Calculated properties

| Formula | Space group | Functional | Remark | Result |
|---|---|---|---|---|
| C15H13BrN2O | P21 | r2SCAN+rVV10 | - | energy above hull 230 meV/atom; cohesive energy 5.07 eV/atom; density 1.61 g/cm³ |
| Tl₂HfSe₃ | P2₁/m, #11 | r2SCAN+rVV10 | - | energy above hull 0.0 meV/atom; cohesive energy 4.28 eV/atom; density 8.22 g/cm³; formation energy with spin-orbit coupling -0.981 eV/atom |
| MgRh₂IrO₆ | R3, #146 | r2SCAN | - | energy above hull 65 meV/atom; cohesive energy 4.95 eV/atom; density 8.17 g/cm³; formation energy with spin-orbit coupling -1.283 eV/atom; cohesive energy with spin-orbit coupling 4.85 eV/atom |
| K2CoPd2O6 | C2/m | r2SCAN+U | - | energy above hull 0.0 meV/atom; density 4.96 g/cm³ |
| La₃PrZr₄O₁₄ | R3̄m, #166 | r2SCAN | 4f levels left out | energy above hull 0.0 meV/atom; density 6.04 g/cm³ |
| MgCrB₄ | Pbam, #55 | r2SCAN | - | energy above hull 0.0 meV/atom; cohesive energy 5.28 eV/atom; density 3.67 g/cm³ |
| K₂MoAs₂O₉ | P2₁/c, #14 | r2SCAN | - | energy above hull 0.0 meV/atom; cohesive energy 4.57 eV/atom; density 3.49 g/cm³ |
| KAcSiS₄ | P2₁/m, #11 | r2SCAN+rVV10 | - | energy above hull 0.0 meV/atom; cohesive energy 4.85 eV/atom; density 3.81 g/cm³; formation energy with spin-orbit coupling -1.723 eV/atom |
| GeCl3F | Cmc21 | r2SCAN+rVV10 | - | energy above hull 24 meV/atom; cohesive energy 3.26 eV/atom; density 2.47 g/cm³ |
| Pb₂CrCl₆ | P2₁/c, #14 | r2SCAN+U+rVV10 | - | energy above hull 33 meV/atom; density 5.14 g/cm³; formation energy with spin-orbit coupling -1.272 eV/atom |
| FeScO₃ | P6₃/mmc, #194 | r2SCAN+U | - | energy above hull 33 meV/atom; density 4.38 g/cm³ |
| Fr₂ReCl₆ | Fm3̄m, #225 | r2SCAN+rVV10 | - | energy above hull 0.0 meV/atom; density 5.09 g/cm³; formation energy with spin-orbit coupling -1.678 eV/atom |
| Rb₂NpSe₃ | C2/m, #12 | r2SCAN+rVV10 | - | energy above hull 0.0 meV/atom; cohesive energy 4.05 eV/atom; density 5.41 g/cm³; formation energy with spin-orbit coupling -1.600 eV/atom |
| SrPbSe₂ | P4/mmm, #123 | r2SCAN+rVV10 | - | energy above hull 0.0 meV/atom; cohesive energy 4.15 eV/atom; density 6.34 g/cm³; formation energy with spin-orbit coupling -1.477 eV/atom |
| CsMn₂SnBr₈ | P3̄, #147 | r2SCAN+U+rVV10 | - | energy above hull 111 meV/atom; density 4.26 g/cm³; formation energy with spin-orbit coupling -1.165 eV/atom |
| ZrTiMoO₆ | Pc, #7 | r2SCAN+U | - | energy above hull 61 meV/atom; density 5.25 g/cm³ |
| Tm₂CuB₄O₁₀ | P2₁/c, #14 | r2SCAN+U | 4f levels left out | energy above hull 0.0 meV/atom; density 6.69 g/cm³; net moment without 4f moments 1 μB per formula unit |
| FePdBr₆ | C2/m, #12 | r2SCAN+U+rVV10 | - | energy above hull 62 meV/atom; density 5.11 g/cm³ |
| C₁₁H₈Cl₂N₂O₂ | P1̄, #2 | r2SCAN+rVV10 | - | energy above hull 370 meV/atom; cohesive energy 4.99 eV/atom; density 1.66 g/cm³ |
| NaW₂O₅(AsO₄) | P2₁2₁2₁, #19 | r2SCAN | - | energy above hull 0.0 meV/atom; cohesive energy 5.55 eV/atom; density 5.71 g/cm³; formation energy with spin-orbit coupling -2.046 eV/atom |
| CoTeBr | R3m | r2SCAN+rVV10 | - | energy above hull 114 meV/atom; cohesive energy 3.29 eV/atom; density 6.32 g/cm³; formation energy with spin-orbit coupling -0.291 eV/atom |
| CaZr₂TeO₈ | Cmmm, #65 | r2SCAN | - | energy above hull 63 meV/atom; cohesive energy 6.00 eV/atom; density 5.16 g/cm³; formation energy with spin-orbit coupling -2.788 eV/atom |
| SrPr2Sc2O7 | I4/mmm | r2SCAN | 4f levels left out | energy above hull 49 meV/atom; density 5.63 g/cm³ |
| CsSbF₆ | R3̄m, #166 | r2SCAN | - | energy above hull 0.0 meV/atom; cohesive energy 3.86 eV/atom; density 4.05 g/cm³; formation energy with spin-orbit coupling -2.792 eV/atom |